With DFT (PBEsol), we obtain for HfZr$_{3}$N$_{4}$ in Cmmm a B$_{0}$ of 273 GPa.
Calculations on La$_{2}$LiHO$_{3}$ in Immm with r2SCAN meta-GGA yield a crystal density of 6.38 g/cm^3, a formation energy ΔE$_{cp}$ relative to the most competing phases of -17 meV/atom and a cohesive energy of the solid of 5.69 eV per atom. When La2LiHO3 (Immm) is measured, the density is 6.4 g/cm³ (orthorhombic, approximate value).
Calculations on an atomically thin sheet of TaSe$_{2}$ in P6$_{3}$/mmc (1 layer) with DFT-LDA yield an energy of cleavage of 0.25 J m⁻².
Calculations on PaIO$_{6}$ in R-3 with DFT (PBEsol) yield a volume of 15.6 Å3/atom.